Calculated properties

Hf₅Ga₃S (space group P6₃/mcm) was studied in r²SCAN, where its formation energy equals -0.83 eV per atom.
1T-HfSe2 (space group P-3m1) was studied in r2SCAN+D4, where its formation energy equals -1.55 eV per atom.
Within SG4, KCdSbBrCl5 (space group P1) (remark: doubtful: it includes the strain energy of another functional's geometry) is found to have a formation energy of -1.14 eV per atom.
Within GGA-PBEsol, TiMo₂Al₉ (space group Fmmm) is found to have a formation energy of -0.34 eV per atom.
La₄GeSiSe₂ (space group Imma) was studied in r2SCAN+rVV10, where its formation energy equals -1.61 eV per atom.
Rb₂HgMnBr₆ (space group C2/m) was studied in r2SCAN+U+rVV10, where its formation energy equals -1.34 eV per atom.
Cr₃SnC₆SbTe₂ (space group P3m1) was studied in r²SCAN, where its formation energy equals -0.06 eV per atom.
Ti2NbAl3 (space group P-6m2) was studied in GGA-PBEsol, where its formation energy equals -0.23 eV per atom.
HfSi₂O₆ (space group C2/c) was studied in mBEEF (remark: doubtful: it includes the strain energy of another functional's geometry), where its formation energy equals -3.34 eV per atom.
Within r2SCAN+rVV10, SnSi9 (space group P-1) is found to have a formation energy of 0.05 eV per atom.
Within r2SCAN+U+rVV10, CdMn₂Br₆ (space group P-31m) is found to have a formation energy of -1.19 eV per atom.
Within r2SCAN+rVV10, Cu2Se3 (space group P-1) is found to have a formation energy of -0.11 eV per atom.
Within r2SCAN+rVV10, Sr9Sb3N2 (space group P-3m1) is found to have a formation energy of -1.01 eV per atom.
Within r²SCAN, ScPtCu (space group Cmcm) is found to have a formation energy of -0.81 eV per atom.
SrCaRu2O6 (space group Pmc21) was studied in r²SCAN, where its formation energy equals -2.05 eV per atom.
CaZn₂Si (space group R-3m) was studied in r²SCAN, where its formation energy equals -0.17 eV per atom.